Calculated properties

Zr2HfSc [P4/mmm, No. 123] by PBEsol -> volume of the unit cell 88.41 Å³, number of formula units Z 1